crystal & symmetry & case & functional & remark & result & measured \\
\hline
scandium gold germanide ScAuGe & P6$_3$mc & ε$_{biax}$ = -4.5% in the (0001) plane, all other strains zero & DFT-PBEsol & - & mean distance to the closest neighbouring atom 2.558 Å; minimum distance from Ge to its nearest neighbors 2.471 Å; longest Ge–X distance (X = first-shell neighbor) 3.134 Å & - \\
L10 PtZn & P4/mmm & - & DFT (r2SCAN) & - & heat of formation -0.63 eV atom⁻¹ & - \\
Sc(IO$_3$)$_3$ & R$\bar{3}$ & - & r2SCAN+rVV10 & without LO-TO splitting & top zone-centre optical mode 860 cm⁻¹ & - \\
hexagonal Na$_3$Sb & P6$_3$/mmc & - & PBE+D3(BJ) & - & CBM effective mass 0.07 mₑ & - \\
YHf2SbO8 & P1 & - & DFT (r2SCAN) & - & crystallographic density D$_x$ 7.97 g/cc; E$_{hull}$ (compound itself excluded from the hull) 32 meV atom⁻¹; cohesive energy 6.69 eV atom⁻¹ & - \\
matlockite (PbClF) & - & - & HSE06+D3 & - & heat of formation -1.91 eV atom⁻¹ & formation enthalpy = -534.7 kJ/mol, or -1.847 eV/atom (298 K) \\
rubidium bismuth selenide RbBiSe$_2$ & R$\bar{3}$m & - & r2SCAN+rVV10 & - & magnetization M 0.00 μB/atom & - \\
lead tin iodide PbSnI$_4$ & P2/m & - & vdW-DF-cx & - & heat of formation -0.55 eV atom⁻¹ & - \\